[r2SCAN + spin-orbit coupling] ClH4K5 (No. 166): valence-band spin-splitting energy = 0.00 meV, VB spin-splitting coefficient α = 0.00 eV Å, conduction-band spin splitting Δ_c = 0.00 meV, spin-splitting coefficient α_CB = 0.00 eV Å
[r2SCAN + spin-orbit coupling] lanthanum zinc oxide (La2ZnO4) (No. 12): valence-band spin-splitting energy = 0.00 meV, VB spin-splitting coefficient α = 0.00 eV Å, conduction-band spin splitting Δ_c = 0.00 meV, spin-splitting coefficient α_CB = 0.00 eV Å
[r2SCAN + spin-orbit coupling] Ba2BrClH2O2 (No. 156): valence-band spin-splitting energy = 0.00 meV, conduction-band spin splitting Δ_c = 0.00 meV
[r2SCAN + spin-orbit coupling] HILi (No. 71): valence-band spin-splitting energy = 0.00 meV, VB spin-splitting coefficient α = 0.00 eV Å, conduction-band spin splitting Δ_c = 0.00 meV, spin-splitting coefficient α_CB = 0.00 eV Å
[r2SCAN + spin-orbit coupling] zircon-type scandium arsenate (No. 141): valence-band spin-splitting energy = 0.00 meV, VB spin-splitting coefficient α = 0.00 eV Å, conduction-band spin splitting Δ_c = 0.00 meV, spin-splitting coefficient α_CB = 0.00 eV Å
[r2SCAN + spin-orbit coupling] sodium molybdenum sulfide (Na2MoS4) (No. 11): valence-band spin-splitting energy = 0.00 meV, VB spin-splitting coefficient α = 0.00 eV Å, conduction-band spin splitting Δ_c = 0.00 meV, spin-splitting coefficient α_CB = 0.00 eV Å
[r2SCAN + spin-orbit coupling] C20H12B2Br2 (No. 14): valence-band spin-splitting energy = 0.00 meV, VB spin-splitting coefficient α = 0.00 eV Å, conduction-band spin splitting Δ_c = 0.00 meV, spin-splitting coefficient α_CB = 0.00 eV Å
[r2SCAN + spin-orbit coupling] cesium calcium zinc fluoride (Cs3CaZn2F9) (No. 164): valence-band spin-splitting energy = 0.00 meV, VB spin-splitting coefficient α = 0.00 eV Å, conduction-band spin splitting Δ_c = 0.00 meV, spin-splitting coefficient α_CB = 0.00 eV Å
[r2SCAN + spin-orbit coupling] CaO6P2Rb2 (No. 166): valence-band spin-splitting energy = 0.00 meV, VB spin-splitting coefficient α = 0.00 eV Å, conduction-band spin splitting Δ_c = 0.00 meV, spin-splitting coefficient α_CB = 0.00 eV Å